r²SCAN+rVV10 gives In4SbP3 (space group P-4m2) a V/N of 27.6 Å³ per atom.
r²SCAN+rVV10 predicts that Ag2InAlSe4 (space group I-4) has a principal component of the electric field gradient at the indium site of -0.96 ×10²¹ V/m², a quadrupole asymmetry parameter for indium of 0.00, an absolute value of eQV_zz/h at the indium nucleus of 18.0 MHz, a max. NQR freq. (In) of 2.99 MHz, a principal component of the electric field gradient at the aluminum site of 0.138 ×10²¹ V/m² and a quadrupole asymmetry parameter for aluminum of 0.00.
TM gives a thin (010)-oriented layer of MgIn3Sn2 (~14 Å thick, indexed on the ordered crystal's axes, outermost Sn replaced by Sb) a calculated electronic band gap of 0.00 eV.
DFT (r2SCAN) predicts that In3Al2AsSb4 (space group R3m) (at p = 1 GPa) has a relative change in volume ΔV/V_0 of -1.893 %.
r²SCAN+rVV10 gives a Sn5S6(100) slab (space group C2/m) a surface ionisation energy of 5.43 eV.
DFT (r2SCAN) gives CePtAl2 (space group Cmcm) a ħω_p of 2.84 eV, a √⟨v_F²⟩ of 3.43 ×10⁵ m/s, a resistivity–mean free path product (ρλ) of 23.5 ×10⁻¹⁶ Ω m², a minimum plasma frequency of 2.48 eV, a largest principal plasma frequency of 3.26 eV and a resistivity–mean free path product along the best axis of 18.7 ×10⁻¹⁶ Ω m².
r²SCAN+U predicts that MgNiF5 (space group P21/c) has a mean net atomic charge of Mg from Bader analysis of 1.81 e, a mean net atomic charge of Ni from Bader analysis of 1.78 e and a mean net atomic charge of F from Bader analysis of -0.72 e.
r²SCAN+rVV10 predicts that Ba3Pd2P3 (space group Cmcm) has an imaginary part of the interband dielectric function at 3 eV of 8.1 and an imaginary part of the interband dielectric function at 5 eV of 7.0.
DFT (r2SCAN) predicts that RhPt4Au4 (space group I4/mmm) has a density of states within about 0.4 eV of the Fermi energy of 1.073 states/eV per atom, a highest Γ-point phonon frequency of the simulation cell of 173.7 cm⁻¹ and an E_mix (ref. Pt5Au4 and Rh5Au4, both I4/mmm) of 2.642 meV per atom.
DFT (r2SCAN) predicts that Bi2MgSnO6 (space group P21/c) has an E_hull of 41 meV per atom, an E_coh per atom of 4.43 eV/atom, a theoretical density of 8.55 g/cm3 and an E_form (SOC) of -1.674 eV/atom.
DFT (r2SCAN) predicts that Lu6IrO12 (space group R-3) has an electron eff. mass (ab plane) of 15 m_0 and an electron m* (∥ c) of 27 m_0.
DFT (r2SCAN) gives KHS2O7 (space group P2_1/c) a NN H–O separation of 1.02 Å, a NN S–O separation of 1.43 Å and a NN K–O separation of 2.70 Å.